Simulation summary

SrAl₂(P₂O₇)₂ in P-1, triclinic | r2SCAN | electron Frohlich coupling: 3.75 | electron polaron binding: 214 meV | electron polaron mass: 1.5 m_e | hole Frohlich coupling: 11.6 | mean longitudinal polar phonon: 54 meV
NaPdPS₄ in I4/mcm, tetragonal | r2SCAN | electron Frohlich coupling: 1.53 | electron polaron binding: 38 meV | electron polaron mass: 0.72 m_e | hole Frohlich coupling: 2.27 | hole polaron binding: 58 meV | hole polaron mass: 2.3 m_e
Ca2SiS4 in Pnma | r2SCAN | electron Frohlich coupling: 2.55 | electron polaron binding: 107 meV
C₉H₂₀Br₅N in I-4, tetragonal | r²SCAN+rVV10 and r²SCAN | electron Frohlich coupling: 3.12 | electron polaron binding: 45 meV | electron polaron mass: 1.7 m_e | hole Frohlich coupling: 5.94 | mean longitudinal polar phonon: 14 meV